Computed values

We ran DFT (LDA) on WIn3 (Fm-3m) (remark: doubtful: it includes the strain energy of another functional's geometry) and found that its mixing enthalpy (reference states: W and In, both in space group Im-3m) is 844.8 meV atom⁻¹.